rock-salt VC / isotropic Eliashberg theory in r2SCAN / isotropic Migdal–Eliashberg critical temperature: 18.1 K; vs experiment: superconducting temperature = 3.2 K (NaCl type, after C+ ion implantation)
YNiC (space group P4_2/mmc) / isotropic Eliashberg theory in r2SCAN / isotropic Migdal–Eliashberg critical temperature: 0.0 K